Computed values

Within LDA, pyrite FeS2 (Pa-3) is found to have a unit cell volume of 147.7 Å³ and a number of atoms in the cell of 12.